Calculated properties

Crystal  Symmetry  Theory  Cell volume [Å³]  Number of formula units Z  Volume per atom [Å³]
Tl2Cu2MnS4  C2/m  DFT-r2SCAN  738.7  4  20.52